Simulation summary

Formula	Symmetry	System	Functional	Electronic specific heat coefficient Cel/T [mJ/(mol K²)]
CuCo3Al2	P4/mmm	at the lattice parameters of TiCo3Al2	PBEsol+DMFT	20.508